Computed values

crystal & symmetry & functional & result \\
\hline
NiRhP & P-62m & r2SCAN & volume of the unit cell (Z = 3) 106.5 Å³; volume per atom 11.83 Å³ \\
Cu3Sn & P63/mmc & r²SCAN+rVV10 & volume of the conventional unit cell 111.0 Å³; number of atoms in the cell 8 \\
La3Pt4Zn4 & No. 71 & PBEsol & unit cell volume 434.3 Å³; number of formula units Z 2 \\
C2HfN2Zr3 & No. 65 & HSE06 & unit cell volume 196.5 Å³; number of formula units Z 2 \\
Al & Fm-3m & PBEsol+D3 & unit cell volume 63.69 Å³; number of atoms in the cell 4 \\
Cr2Hf5N8Ti & No. 139 & PBEsol & cell volume V (32 atoms) 338.9 Å³ \\
ruthenium tetroxide (RuO4) & No. 15 & BEEF-vdW & unit-cell volume 361.5 Å³; number of formula units Z 4 \\
LaMgRh2 & No. 225 & r2SCAN & unit cell volume (16 atoms) 303.7 Å³; volume per atom 18.98 Å³ \\
AgCu & No. 123 & PBEsol & unit-cell volume 28.05 Å³; number of formula units Z 1; volume per atom 14.03 Å³ \\
CGaHfTi2 & No. 123 & r2SCAN & unit cell volume 76.85 Å³; number of formula units Z 1 \\
CaF4Mg & No. 123 & LDA & unit cell volume (6 atoms) 66.22 Å³ \\
Ti2Al3Ru3 & R-3m & r2SCAN & conventional cell volume (hexagonal axes, Z = 6) 705.1 Å³ \\
AsCu3SSe3 & No. 160 & PET-MAD-S 1.6 (machine-learned potential) & volume of the conventional unit cell (hexagonal axes) 494.2 Å³; number of formula units Z 3; volume per atom 20.59 Å³ \\
Pb5Au2O8 & I4/mmm & r2SCAN & volume of the unit cell 475.8 Å³; number of atoms in the cell 30 \\
C3Hf3MoN & No. 38 & PET-OMat-S (machine-learned potential) & cell volume V (Z = 2) 188.1 Å³ \\
Al2Pd8Sb & No. 44 & r2SCAN & volume of the conventional unit cell (22 atoms) 342.1 Å³ \\
AlAu2 & No. 194 & EAM (force field) & volume of the conventional unit cell 104.4 Å³; number of atoms in the cell 6 \\
Ga2La8Ru & No. 12 & r2SCAN & cell volume V (Z = 2) 653.4 Å³ \\
BiSbTe3 & No. 11 & SevenNet-l3i5+D3(BJ) (machine-learned potential) & cell volume V (Z = 2) 324.9 Å³ \\
Nb3Pd2Zr5 & No. 38 & vdW-DF3-opt2 & unit-cell volume 386.9 Å³; number of formula units Z 2; volume per atom 19.35 Å³ \\
Rb2Cd2OSe2 & C2/m & SevenNet-l3i5 (machine-learned potential) & conventional cell volume 402.5 Å³; number of formula units Z 2 \\
B2 GaRu & - & r²SCAN+rVV10 & volume of the unit cell (2 atoms) 26.72 Å³; volume per atom 13.36 Å³ \\
Al2MgO6Si & No. 148 & SCAN+rVV10 & unit cell volume (hexagonal axes, 30 atoms) 264.3 Å³; volume per atom 8.810 Å³ \\
Ag2SeO4 & Fddd & r²SCAN+rVV10 & unit cell volume (Z = 8) 777.8 Å³ \\
BaCaO4 & No. 123 & r2SCAN & volume of the unit cell 87.66 Å³; number of formula units Z 1 \\
KNb2Se4 & No. 25 & r2SCAN & volume of the unit cell 361.3 Å³; number of formula units Z 2 \\
BeHgMgS3 & No. 156 & PBEsol & unit-cell volume (Z = 1) 123.3 Å³ \\
As3BIn4Sb2 & No. 8 & PBEsol & cell volume V 538.7 Å³; number of formula units Z 2 \\
Bi2GeS2Te2 & No. 160 & r²SCAN+rVV10 & cell volume V (hexagonal axes, Z = 3) 596.4 Å³ \\
As2BaPd2Sr & No. 164 & HSE06 & cell volume V 149.6 Å³; number of formula units Z 1 \\
Sc2Ga & P63/mmc & PBEsol & cell volume 118.4 Å³; number of atoms in the cell 6 \\
Cs3CuRb2Sb2 & No. 166 & r²SCAN+rVV10 & cell volume V (hexagonal axes) 1004 Å³; number of formula units Z 3 \\